Sr3Ni4Ga4 in I-43m, No. 217
functional: DFT (r2SCAN)
V_zz(Sr): -13.2 ×10²¹ V/m²
(V_xx − V_yy)/V_zz at the Sr site: 0.00
magnitude of the Sr quadrupole coupling constant: 97.6 MHz
highest ν_NQR(Sr): 16.3 MHz
V_zz(Ni): -0.45 ×10²¹ V/m²
(V_xx − V_yy)/V_zz at the Ni site: 0.00

AlF3 in P4/nmm, Ge on Al's site, site 2c at 0.25 0.25 0.09
functional: r²SCAN with HSE06 band edges
ZPL energy for hole capture by the -1 charge state: 5.65 eV
reorganisation energy λ for hole capture by a centre of charge -1: 2.36 eV
average phonon energy for hole capture in charge state -1: 61 meV
lower limit on the Huang–Rhys factor for hole capture by a center of charge -1: 38.5
free-to-bound emission peak (radiative hole capture, initial q = -1): 3.29 eV